{"compound": "K", "space_group": "Fm-3m, cubic", "method": "r2SCAN", "unit cell volume [Å³]": 307.2, "number of atoms in the cell": 4}
{"compound": "pyrite-type RhSe2", "space_group": "Pa-3, cubic", "method": "PBEsol", "remark": "doubtful", "unit cell volume [Å³]": 215.0, "number of formula units Z": 4}
{"compound": "H3Se2", "space_group": "P1, triclinic", "method": "PET-OMAD-S+D3(BJ) (machine-learned potential)", "volume of the unit cell [Å³]": 142.0, "number of atoms in the cell": 10}
{"compound": "Cd4MnSe5", "space_group": "I-4, tetragonal", "method": "r2SCAN+rVV10", "unit cell volume [Å³]": 553.0, "number of formula units Z": 2}
{"compound": "zinc-blende CuCl", "method": "PBE", "volume of the conventional unit cell [Å³]": 163.0, "number of atoms in the cell": 8, "volume per atom [Å³]": 20.37}
{"compound": "ordered Sn0.5Si0.5O2", "space_group": "I-4, tetragonal", "method": "LDA", "cell volume (12 atoms) [Å³]": 190.0}
{"compound": "FeGa", "space_group": "Cmcm, orthorhombic", "method": "vdW-DF2", "remark": "not the ground state", "conventional cell volume [Å³]": 114.9, "number of atoms in the cell": 8, "volume per atom [Å³]": 14.36}
{"compound": "PbGeS2", "space_group": "R-3m, rhombohedral", "method": "PBEsol", "volume of the conventional unit cell (hexagonal axes) [Å³]": 266.7, "number of atoms in the cell": 12}